- Al4CoNi2 in R-3m, no. 166: r²SCAN D(E) averaged from about 0.2 eV below to about 0.2 eV above EF 0.731 states/eV per atom
- ordered Sn0.375Si0.125Ge0.5 in Cm, no. 8, at 1.5 GPa: r²SCAN D(E) averaged from about 0.2 eV below to about 0.2 eV above EF 0.065 states/eV per atom
- Sb2Ga3P4As in R3m, no. 160: mBEEF D(E) averaged from about 0.2 eV below to about 0.2 eV above EF 0.307 states/eV per atom
- AlY2Mg in Fm-3m, no. 225: PBEsol D(E) averaged from about 0.2 eV below to about 0.2 eV above EF 0.594 states/eV per atom, average band velocity magnitude at EF 3.356 10⁵ m/s, GH 37.55 GPa, E_Hill 92.70 GPa, elastic stiffness constant C11 81.91 GPa, elastic stiffness constant C12 46.29 GPa